First-principles data

r2SCAN+rVV10 with HSE06 band edges predicts that the ScOBr/SnS vdW heterojunction has a conduction-band offset (ScOBr minus SnS) of -0.349 eV.